[r2SCAN+U] TiVO4 in Pm: Curie point = 30 K, magnetic transition temperature from mean-field theory (MFT) = 42 K, θCW = 42 K, magnon band width = 37 meV, spin wave stiffness parameter Dsw = 62 meV Å², exchange stiffness parameter = 0.37 pJ/m
[DFT-r2SCAN] Y5Sc in Cmmm: Curie point = 640 K, magnetic transition temperature from mean-field theory (MFT) = 835 K, θCW = 826 K, magnon band width = 1230 meV
[DFT-r2SCAN] Rh2CuZn in P4/mmm: Curie point = 184 K, magnetic transition temperature from mean-field theory (MFT) = 230 K, θCW = 230 K, magnon band width = 376 meV
[DFT-r2SCAN] AgInCr4Se8 in F-43m: Curie point = 190 K, magnetic transition temperature from mean-field theory (MFT) = 355 K, θCW = 355 K, magnon band width = 82 meV, spin wave stiffness parameter Dsw = 112 meV Å², exchange stiffness parameter = 1.7 pJ/m [observed: Ag0.5In0.5Cr2Se4 (alloy): Curie temperature 50 K]
[DFT-r2SCAN] CaRhO3 in Cmcm: Curie point = 166 K, magnetic transition temperature from mean-field theory (MFT) = 322 K, θCW = 322 K, magnon band width = 328 meV
[r2SCAN+U] EuAu in Pnma: Curie point = 98 K, magnetic transition temperature from mean-field theory (MFT) = 114 K, θCW = 114 K, magnon band width = 12 meV
[DFT-r2SCAN] Y5RhIn4 in P4/mmm: Curie point = 110 K, magnetic transition temperature from mean-field theory (MFT) = 174 K, θCW = 119 K, magnon band width = 666 meV
[DFT-r2SCAN] Ti7VN8 in Fm-3m: Curie point = 396 K, magnetic transition temperature from mean-field theory (MFT) = 495 K, θCW = 495 K, magnon band width = 286 meV